First-principles data

| Formula | Space group | Functional | Result |
|---|---|---|---|
| γ-tellurium dioxide | P212121 | r2SCAN | unit cell volume 190.3 Å³; number of formula units Z 4 |
| KAlTe2 | C2/c | r2SCAN | volume of the unit cell 2308 Å³; number of formula units Z 16; volume per atom 36.07 Å³ |
| SnGe3Se4 | Pm | rev-vdW-DF2 | unit-cell volume 196.3 Å³; number of formula units Z 1 |
| Ru3Co3Cu2 | Pmm2 | PBEsol | volume of the unit cell (8 atoms) 94.82 Å³ |
| Zn2SiGeAs4 | Pc | LDA | unit cell volume (16 atoms) 340.9 Å³; volume per atom 21.31 Å³ |
| TlCuBeSe2 | I-4m2 | r2SCAN+rVV10 | unit cell volume 203.1 Å³; number of atoms in the cell 10; volume per atom 20.31 Å³ |
| ordered Hf2.5Ti0.5Si2 | P4/m | r2SCAN | unit cell volume (10 atoms) 175.0 Å³ |
| MgBeMo2N4 | P3m1 | r2SCAN | volume of the unit cell 77.76 Å³; number of formula units Z 1 |
| HgBe3I6 | R-3 | r2SCAN+rVV10 | unit-cell volume (hexagonal axes) 2072 Å³; number of atoms in the cell 60 |
| In4Ga2As3Sb3 | P3m1 | Hartree-Fock+SOC | unit cell volume (Z = 1) 370.5 Å³ |
| Ag3Cu3P2S8 | P1 | HSE06 | cell volume V 313.9 Å³; number of formula units Z 1; volume per atom 19.62 Å³ |
| Cu2ZnSiTe4 | I-4 | r2SCAN | unit-cell volume (16 atoms) 425.1 Å³; volume per atom 26.57 Å³ |